Tl2ReCl2Br4 (space group C2/m) by r²SCAN (remark: not the ground state) → unit cell volume 538.7 Å³, number of formula units Z 2
Th3SbAs3 (space group P213) by r2SCAN+rVV10 → volume of the conventional unit cell (28 atoms) 735.0 Å³
La4Ag2MgGa (space group R-3m) by BEEF-vdW → volume of the unit cell (hexagonal axes) 699.6 Å³, number of atoms in the cell 24
Fr2TlInCl6 (space group Fm-3m) by PBE0-1/3 → conventional cell volume (40 atoms) 1398 Å³
TiV3Co3PdSi4 (space group Pm) by GGA-PBEsol → unit cell volume (12 atoms) 148.5 Å³
PbBi2RuO6 (space group Pmm2) by GGA-PBEsol → conventional cell volume 161.8 Å³, number of atoms in the cell 10, volume per atom 16.18 Å³
TaW3Se8 (space group Imm2) by rev-vdW-DF2 → cell volume 501.4 Å³, number of atoms in the cell 24
L12 NbRu3 (space group Pm-3m) by rMS-RPBEl → unit cell volume 57.88 Å³, number of atoms in the cell 4, volume per atom 14.47 Å³
NbAs (space group I41md) by GGA-PBE → unit cell volume 141.7 Å³, number of formula units Z 4
CrMoO6 (space group Cmmm) by r²SCAN → unit cell volume (48 atoms) 658.6 Å³
HfZr2N4 (space group Pnma) by r²SCAN → unit-cell volume (Z = 4) 328.4 Å³, volume per atom 11.73 Å³
BaSrZr2O6 (space group P4/mmm) by r²SCAN → cell volume 145.7 Å³, number of formula units Z 1
Si6O9N2 (space group R-3c) by r2SCAN+rVV10 → volume of the unit cell (hexagonal axes) 1307 Å³, number of formula units Z 6
Co2Ni2AlIn3 (space group I4mm) by GGA-PBEsol → unit cell volume 224.2 Å³, number of formula units Z 2
TaNbVO6 (space group Cm) by GGA-PBEsol → unit cell volume (18 atoms) 217.7 Å³
Sn2SiGe2 (space group R3m) by r²SCAN → conventional cell volume (hexagonal axes) 809.0 Å³, number of formula units Z 6, volume per atom 26.97 Å³
Ni3Sb (space group Pm-3m) by r²SCAN → unit cell volume (4 atoms) 50.36 Å³
Sr4Co2Fe2O11 (space group Pmm2) by r²SCAN → unit cell volume 227.8 Å³, number of formula units Z 1, volume per atom 11.99 Å³
SnGe2N4 (space group P21/m) by DFT-LDA → volume of the conventional unit cell (Z = 2) 184.5 Å³
BiSeCl (space group C2/m) by r2SCAN+D4 → volume of the conventional unit cell 364.4 Å³, number of formula units Z 4
GaAlPSb (space group R3m) by GGA-PBEsol → unit cell volume (hexagonal axes) 294.5 Å³, number of formula units Z 3
YNi5Zn7 (space group Imm2) by r²SCAN → volume of the unit cell 349.2 Å³, number of atoms in the cell 26
Th3PbSb2 (space group P-3m1) by GGA-PBEsol → unit cell volume (Z = 1) 190.3 Å³, volume per atom 31.72 Å³
Hg3Zn2Te5 (space group C2) by r2SCAN+D3(BJ) → cell volume V (20 atoms) 637.2 Å³
cubic BaZrO3 (space group Pm-3m) by GGA-PBE → unit cell volume 75.54 Å³, number of atoms in the cell 5
PbZnS2 (space group P3m1) by GGA-PBE → conventional cell volume (4 atoms) 107.9 Å³
Ga2Al2GeO8 (space group C2/m) by GGA-PBEsol → unit cell volume 268.6 Å³, number of formula units Z 2, volume per atom 10.33 Å³
Ba2Li2STeF2 (space group P4mm) by r²SCAN → unit-cell volume (8 atoms) 178.4 Å³
Ag4InBi (space group F-43m) by HSE → cell volume V (24 atoms) 508.6 Å³, volume per atom 21.19 Å³
AlSi6P (space group R3m) by r²SCAN → cell volume V (hexagonal axes, 24 atoms) 490.6 Å³, volume per atom 20.44 Å³
GeSi2N4 (space group Pm) by GFN1-xTB (tight binding) → cell volume 165.1 Å³, number of formula units Z 2
CdSnSeTe (space group Ima2) by r²SCAN → unit cell volume 469.4 Å³, number of formula units Z 4, volume per atom 29.34 Å³